Calculations on orthorhombic perovskite yttrium orthoscandate with r2SCAN+U+rVV10 yield a unit-cell volume (20 atoms) of 243.0 Å³.
With r²SCAN, we obtain for hexagonal ZnKAs in P6<sub>3</sub>/mmc, No. 194 a unit-cell volume of 157.4 Å³, a number of atoms in the cell of 6 and a volume per atom of 26.23 Å³.
With GGA-PBEsol, we obtain for tetragonal Ga<sub>4</sub>InIrY in P4/mmm, No. 123 a unit-cell volume of 130.4 Å³ and a number of formula units Z of 1.
Calculations on monoclinic LiYCaS<sub>3</sub> in C2/m, No. 12 with PET-MAD-S 1.6 (machine-learned potential) yield a unit-cell volume (24 atoms) of 511.1 Å³.
Calculations on monoclinic VCsTe<sub>2</sub> in C2/c, No. 15 with r²SCAN yield a unit-cell volume (Z = 4) of 664.5 Å³.
With r²SCAN, we obtain for W2MoSi6 in C222 a unit-cell volume (Z = 2) of 239.9 Å³.
With rigid-ion Morse (force field), we obtain for BaSrCu4O4 in I-4m2 (remark: doubtful: it relaxed to a cell whose proportions differ from the given one's by over 8%) a unit-cell volume of 298.2 Å³ and a number of formula units Z of 2.
Calculations on WAlB in Cmcm with r²SCAN yield a unit-cell volume (Z = 4) of 138.4 Å³.
With r²SCAN, we obtain for orthorhombic AlTi<sub>6</sub>C<sub>4</sub> in Cmcm, No. 63 a unit-cell volume (44 atoms) of 531.5 Å³.
Calculations on CuZn2AlS4 in I-42m with r2SCAN+rVV10 yield a unit-cell volume (Z = 2) of 300.2 Å³ and a volume per atom of 18.76 Å³.
With SevenNet-0 (machine-learned potential), we obtain for rhombohedral Hg<sub>3</sub>CdBe<sub>3</sub>S<sub>7</sub> in R3m, No. 160 a unit-cell volume (hexagonal axes) of 891.0 Å³ and a number of formula units Z of 3.
Calculations on NbRu5 in P-62m with optB88-vdW yield a unit-cell volume of 87.74 Å³, a number of atoms in the cell of 6 and a volume per atom of 14.62 Å³.
Calculations on ZnGeN2 in P3m1 with PET-MAD-S 1.6 (machine-learned potential) yield a unit-cell volume (Z = 1) of 46.10 Å³.
Calculations on monoclinic ZnBe<sub>3</sub>SeTe<sub>3</sub> in Pm, No. 6 with HSE03 yield a unit-cell volume of 181.0 Å³, a number of formula units Z of 1 and a volume per atom of 22.63 Å³.
With HSE, we obtain for monoclinic Cd<sub>2</sub>Cs<sub>2</sub>OSe<sub>2</sub> in C2/m, No. 12 a unit-cell volume of 420.6 Å³ and a number of formula units Z of 2.
Calculations on Sr3Al2P4 in C2/c with r²SCAN yield a unit-cell volume (36 atoms) of 898.1 Å³.
With r2SCAN+rVV10, we obtain for monoclinic PtTi<sub>3</sub>P<sub>2</sub> in Pm, No. 6 a unit-cell volume (Z = 12) of 1127 Å³.
With r²SCAN, we obtain for tetragonal lithium nickelate in I4<sub>1</sub>/amd, No. 141 a unit-cell volume of 127.4 Å³ and a number of formula units Z of 4.
Calculations on CsGeI3 in P21/m with GGA-PBEsol yield a unit-cell volume of 418.3 Å³, a number of formula units Z of 2 and a volume per atom of 41.83 Å³.
With MACE-MPA-0 (machine-learned potential), we obtain for tetragonal thorium diarsenide a unit-cell volume of 145.0 Å³ and a number of formula units Z of 2.
With r²SCAN, we obtain for Ru2Hf2C3 in C2/m a unit-cell volume (Z = 2) of 173.8 Å³.
With rev-vdW-DF2, we obtain for orthorhombic TaBiPb<sub>2</sub>O<sub>6</sub> in Pmm2, No. 25 a unit-cell volume (10 atoms) of 169.6 Å³.
With MACE-MPA-0 (machine-learned potential), we obtain for NaYbO2 in R-3m a unit-cell volume (hexagonal axes, Z = 3) of 173.5 Å³ and a volume per atom of 14.46 Å³.
Calculations on cubic hafnium disulphide in Pa-3, No. 205 with r2SCAN+D3(BJ) yield a unit-cell volume (Z = 4) of 242.9 Å³.